{"compound": "Pr11Cr4In9", "space_group": "No. 65", "method": "PBE", "conventional cell volume [Å³]": 1331, "number of formula units Z": 2, "volume per atom [Å³]": 27.72}
{"compound": "NbMoO5", "space_group": "No. 107", "method": "CHGNet 0.3.0 (machine-learned potential)", "cell volume V [Å³]": 267.1, "number of formula units Z": 2, "volume per atom [Å³]": 19.08}
{"compound": "LiTaIrAl", "space_group": "No. 216", "method": "optB86b-vdW", "cell volume (Z = 4) [Å³]": 231.4, "volume per atom [Å³]": 14.46}
{"compound": "Hf2V3W4", "space_group": "No. 71", "method": "PET-MAD-S 1.6 (machine-learned potential)", "unit cell volume (18 atoms) [Å³]": 291.9}